tetragonal Fe2B(101) on top of chalcopyrite-type CuPN2(110) by r2SCAN+rVV10 -> shortest interfacial contact distance 1.86 Å, dipole-induced potential shift at the interface -0.777 eV
cubic YSe(100) on top of rock-salt PaAs(100) by r2SCAN+rVV10 -> ideal work of separation (W_sep) 2.00 J m-2, shortest interfacial contact distance 2.82 Å, Φ(YSe) − Φ(PaAs) -0.67 eV
hexagonal Dy2O3, carbon replacing oxygen, site at 0 0 0, multiplicity 1, Wyckoff letter a by HSE (remark: further charges may be stable; 4f levels left out) -> (4+/3+) charge transition level above the VBM 2.38 eV, (4+/3+) charge transition level below the CBM 3.37 eV, (3+/+) charge transition level above the VBM 2.67 eV, (3+/+) charge transition level below the CBM 3.07 eV, (+/0) charge transition level above the VBM 2.73 eV, (+/0) charge transition level below the CBM 3.02 eV
C5H6N2S (C2/c) by r2SCAN+rVV10 -> computed energy band gap 2.9 eV
PaAs2 (P4/nmm) by r²SCAN -> computed band gap including spin-orbit coupling 0.00 eV
amorphous Ti50Al20Te30 oxide by r2SCAN+rVV10 (remark: a learned potential made the glass) -> mass per unit volume 4.314 g/cm³, Young's modulus 86.785 GPa, average cation coordination 4.828, mean bond length ⟨d⟩ 1.905 Å, formation energy per atom -2.593 eV per atom
ScTi2AuN (P4/mmm) by r²SCAN -> computed energy band gap 0.0 eV
Ba2LaS3 (P-3m1) by RPA@r2SCAN -> E_form -2.4 eV per atom